r2SCAN+rVV10 run on TlGe3Br7 (space group C2/m) finished: nearest neighbours (Ge–Br) = 2.77 Å, nearest neighbours (Tl–Br) = 3.40 Å
r²SCAN run on CsHg(NO3)Cl2 (space group P63/mmc) finished: nearest neighbours (N–O) = 1.26 Å, nearest neighbours (Hg–Cl) = 2.31 Å, nearest neighbours (Cs–Cl) = 3.47 Å
r²SCAN run on Cs3AgCa2F9 (space group C2/m) finished: nearest neighbours (Ag–F) = 2.08 Å, nearest neighbours (Ca–F) = 2.22 Å, nearest neighbours (Cs–F) = 3.11 Å
r²SCAN run on Sc5Ir4Cu (space group P4/mmm) finished: nearest neighbours (Sc–Ir) = 2.77 Å, nearest neighbours (Sc–Cu) = 2.82 Å
r²SCAN run on Er2ReC2 (space group Pnma) finished: nearest neighbours (Re–C) = 1.91 Å, nearest neighbours (Er–C) = 2.46 Å
r2SCAN+rVV10 run on CeI2F (space group P6_3/mmc) finished: nearest neighbours (Ce–F) = 2.45 Å, nearest neighbours (Ce–I) = 3.30 Å
r²SCAN run on Pt3GaSi2 (space group P21/m) finished: nearest neighbours (Pt–Si) = 2.39 Å, nearest neighbours (Pt–Ga) = 2.51 Å
r²SCAN run on Ni5Al6 (space group Immm) finished: nearest neighbours (Ni–Al) = 2.43 Å
r2SCAN+rVV10 run on BaNi (space group R-3m) finished: nearest neighbours (Ni–Ni) = 2.41 Å, nearest neighbours (Ba–Ni) = 3.17 Å
r²SCAN run on SrCu5Au7 (space group Imm2) finished: nearest neighbours (Cu–Cu) = 2.57 Å, nearest neighbours (Cu–Au) = 2.60 Å, nearest neighbours (Sr–Au) = 3.07 Å
r²SCAN run on TlSc(SO4)2 (space group C2/m) finished: nearest neighbours (S–O) = 1.45 Å, nearest neighbours (Sc–O) = 2.05 Å, nearest neighbours (Tl–O) = 3.00 Å
r²SCAN run on Ca3Pd4Ga7 (space group C2/m) finished: nearest neighbours (Pd–Ga) = 2.52 Å, nearest neighbours (Ca–Pd) = 2.96 Å, nearest neighbours (Ca–Ga) = 3.06 Å
r²SCAN run on V2CrNiIr2Al2 (space group P-4m2) finished: nearest neighbours (V–Cr) = 2.53 Å, nearest neighbours (V–Ir) = 2.53 Å, nearest neighbours (Ir–Al) = 2.54 Å, nearest neighbours (Ni–Al) = 2.54 Å
r²SCAN run on BaPt2Au (space group R-3m) finished: nearest neighbours (Pt–Au) = 2.70 Å, nearest neighbours (Ba–Pt) = 2.95 Å
r²SCAN run on La2Ir3ZnGe4 (space group P-4m2) finished: nearest neighbours (Ir–Ge) = 2.46 Å, nearest neighbours (Zn–Ge) = 2.57 Å, nearest neighbours (La–Ge) = 3.29 Å
r2SCAN+rVV10 run on KSn2I6 (space group C2/m) finished: nearest neighbours (Sn–I) = 2.83 Å, nearest neighbours (K–I) = 3.48 Å
r²SCAN run on Y6NiSe3S2 (space group C2/m) finished: nearest neighbours (Y–Ni) = 2.67 Å, nearest neighbours (Y–S) = 2.81 Å, nearest neighbours (Y–Se) = 2.89 Å
r2SCAN+rVV10 run on Rb2SrCeBr8 (space group P2/m) finished: nearest neighbours (Ce–Br) = 2.76 Å, nearest neighbours (Sr–Br) = 2.93 Å, nearest neighbours (Rb–Br) = 3.29 Å
r²SCAN run on LuTc4Ge2 (space group Cmmm) finished: nearest neighbours (Ge–Ge) = 2.44 Å, nearest neighbours (Tc–Tc) = 2.52 Å, nearest neighbours (Lu–Ge) = 3.13 Å
r2SCAN+rVV10 run on Na2ZrSb2Se6 (space group C2/m) finished: nearest neighbours (Zr–Se) = 2.70 Å, nearest neighbours (Sb–Se) = 2.82 Å, nearest neighbours (Na–Se) = 2.96 Å
r²SCAN run on RbAlBP2O8(OH) (space group P2_1/c) finished: nearest neighbours (H–O) = 0.96 Å, nearest neighbours (B–O) = 1.45 Å, nearest neighbours (P–O) = 1.51 Å, nearest neighbours (Al–O) = 1.85 Å, nearest neighbours (Rb–O) = 2.92 Å
r2SCAN+rVV10 run on Cs3Sm2TbS6 (space group C2/m) finished: nearest neighbours (Tb–S) = 2.78 Å, nearest neighbours (Sm–S) = 2.82 Å, nearest neighbours (Cs–S) = 3.46 Å
r²SCAN run on Hf3Zr3NbN8 (space group R-3m) finished: nearest neighbours (Nb–N) = 2.16 Å, nearest neighbours (Hf–N) = 2.23 Å, nearest neighbours (Zr–N) = 2.28 Å
r2SCAN+rVV10 run on Ag2MgGaSe4 (space group I-4) finished: nearest neighbours (Ga–Se) = 2.40 Å, nearest neighbours (Mg–Se) = 2.56 Å, nearest neighbours (Ag–Se) = 2.59 Å
r²SCAN run on Pd2CuAg (space group P4/mmm) finished: nearest neighbours (Pd–Cu) = 2.59 Å, nearest neighbours (Ag–Ag) = 2.82 Å
r²SCAN run on CeEu3O6 (space group R-3) finished: nearest neighbours (Ce–O) = 2.25 Å, nearest neighbours (Eu–O) = 2.33 Å
r2SCAN+rVV10 run on Na3Y2PuSe6 (space group C2/m) finished: nearest neighbours (Y–Se) = 2.87 Å, nearest neighbours (Pu–Se) = 2.92 Å, nearest neighbours (Na–Se) = 2.98 Å
r²SCAN run on Y5ZrPt6 (space group Immm) finished: nearest neighbours (Zr–Pt) = 2.80 Å, nearest neighbours (Y–Pt) = 2.92 Å
r²SCAN run on La2Au9Zn3 (space group C222) finished: nearest neighbours (Au–Zn) = 2.68 Å, nearest neighbours (Zn–Zn) = 2.68 Å, nearest neighbours (Au–Au) = 2.79 Å, nearest neighbours (La–Au) = 3.03 Å
r²SCAN run on LaCo2B2N (space group I4/mmm) finished: nearest neighbours (B–N) = 1.49 Å, nearest neighbours (Co–B) = 2.08 Å, nearest neighbours (La–N) = 2.59 Å
r²SCAN run on Sc3Mg12Ag (space group P4/mmm) finished: nearest neighbours (Mg–Ag) = 2.97 Å, nearest neighbours (Mg–Mg) = 2.97 Å, nearest neighbours (Sc–Mg) = 3.17 Å
r²SCAN run on Sr2Pd6ZnB (space group R-3m) finished: nearest neighbours (Pd–B) = 2.09 Å, nearest neighbours (Pd–Zn) = 2.58 Å, nearest neighbours (Sr–Pd) = 3.08 Å